{"formula": "melt-quenched amorphous O0.6667Hf0.1667Si0.1667", "case": "Sc at the Hf position, mean across sites", "xc": "r²SCAN", "remark": "the same calculation in HSE06 failed its lab check; a learned potential made the glass", "transition level above valence band (0/-1) [eV]": 0.45}
{"formula": "baddeleyite-type HfO2", "case": "Ta-N pair (Ta_{Hf}–N_{O})", "xc": "HSE06", "remark": "N_O–Ta_Hf(+6) has rearranged away from the named sites; N_O–Ta_Hf(+6) may not be converged; the host may rearrange around N_O–Ta_Hf(+5)", "transition level above valence band (+6/+5) [eV]": 0.30, "transition level below conduction band (+6/+5) [eV]": 5.39}
{"formula": "PbFCl-type NdSF", "case": "H in an interstitial position", "xc": "DD-RSH-CAM", "remark": "further charges may be stable; 4f levels left out", "transition level above valence band (+1/-1) [eV]": 2.60, "transition level below conduction band (+1/-1) [eV]": 0.04}
{"formula": "hexagonal CdS", "case": "Cl at the S position", "experimental value": "CdS (P63mc): defect level below the conduction band = 0.0327 eV (for Cl, donor), defect level below the conduction band = 0.03 eV (for Cl, donor, S site)", "xc": "r2SCAN+rVV10 with HSE06 band edges", "remark": "further charges may be stable", "transition level above valence band (+1/0) [eV]": 2.20, "transition level below conduction band (+1/0) [eV]": 0.03}
{"formula": "triclinic ZnC6H2O4N2·2H2O", "sg": "P-1", "case": "S at the O position, on the 2i (0.34, 0.63, 0.32) site", "xc": "r2SCAN+rVV10 with HSE06 band edges", "transition level above valence band (+1/0) [eV]": 1.14, "transition level below conduction band (+1/0) [eV]": 2.47}
{"formula": "tetragonal AgZn2GaO4", "sg": "I-42m", "case": "Zn-site vacancy", "xc": "HSE06", "remark": "further charges may be stable", "transition level above valence band (0/-1) [eV]": 0.93, "transition level below conduction band (0/-1) [eV]": 0.71, "transition level above valence band (-1/-2) [eV]": 1.30, "transition level below conduction band (-1/-2) [eV]": 0.34}
{"formula": "wurtzite GaN", "sg": "P6_3mc", "case": "O-F pair (O_{N}–F_{N})", "xc": "r²SCAN", "transition level above valence band (+3/+1) [eV]": 1.45}
{"formula": "hexagonal Ba4Ta2O9", "sg": "P6_3/m", "case": "Mo at the Ta position", "xc": "r2SCAN with HSE06 band edges", "transition level above valence band (-2/-3) [eV]": 5.56, "transition level below conduction band (-2/-3) [eV]": 0.03}